First-principles data

Formula, Space group, Functional, Remark, ΔEf [eV/atom]
Y7Ni16, I-42m, r2SCAN meta-GGA, -, -0.37
TiNbSi2Sb2, P4mm, r2SCAN meta-GGA, -, -0.48
YbFe2O4, R-3m, BLYP, -, -1.99
MoTiSe4, Cmmm, PET-MAD-S 1.6 (machine-learned potential), -, -0.72
Li2TeBr6, R-3, PBEsol+D3, doubtful: it includes the strain energy of another functional's geometry, -1.18
MnCu5Ge2, Amm2, r2SCAN meta-GGA, not the ground state, 0.00
TiPH, P-6m2, r2SCAN meta-GGA, -, -0.89
La2SbTe, Cmme, r²SCAN+SOC, -, -1.73